La3Ga4(001) [Immm, #71] / the study of adsorption in HSE06 (starting from r²SCAN's structures) / energy of oxygen adsorption with the Heyd–Scuseria–Ernzerhof (HSE06) functional: -1.53 eV